Simulation summary

crystal; symmetry; method; cell volume (hexagonal axes, 30 atoms) [Å³]
CaB₂CrO₆; R-3, no. 148; PBE+U; 314.1